{"compound": "Al2B4N5P", "space_group": "Cm", "method": "rev-vdW-DF2", "cell volume V (Z = 2) [Å³]": 281.5, "volume per atom [Å³]": 11.73}
{"compound": "BiGe2SbSe6", "space_group": "R3", "method": "r2SCAN+D3(BJ)", "cell volume V (hexagonal axes) [Å³]": 819.2, "number of atoms in the cell": 30}
{"compound": "rhombohedral antimony", "space_group": "R-3m", "method": "PET-OMAD-S (machine-learned potential)", "cell volume V (hexagonal axes) [Å³]": 178.6, "number of atoms in the cell": 6}
{"compound": "C6ClFPb", "space_group": "P1", "method": "r2SCAN+rVV10", "cell volume V [Å³]": 254.2, "number of formula units Z": 2}